DFT results

lithium chromium telluride (LiCrTe₂) [P3̄m1, #164] / PET-OMat-S (machine-learned potential) / unit cell volume (4 atoms): 93.28 Å³
Ag₂HgSiSe₃Te [Cm, #8] / PBEsol / cell volume (Z = 2): 421.0 Å³ / volume per atom: 26.31 Å³
TiAl3-type TaGa₃ / PET-OMat-S (machine-learned potential) / volume of the unit cell: 128.2 Å³ / number of atoms in the cell: 8
Pa2SbN2 [I4/mmm] / r2SCAN / unit-cell volume: 190.3 Å³ / number of atoms in the cell: 10 / volume per atom: 19.03 Å³
barium tin arsenide (Ba₂SnAs₂) [Immm, #71] / MACE-MPA-0 (machine-learned potential) / cell volume (10 atoms): 314.6 Å³
gallium aluminum phosphide (GaAlP₂) [P4̄m2, #115] / LDA / volume of the conventional unit cell: 80.32 Å³ / number of atoms in the cell: 4
In5AlN6 [R3] / PBE / cell volume (hexagonal axes, Z = 3): 540.7 Å³ / volume per atom: 15.02 Å³
Ti-Cr-In compound TiCr₂In [P4₂/mmc, #131] / r2SCAN / volume of the conventional unit cell (8 atoms): 136.7 Å³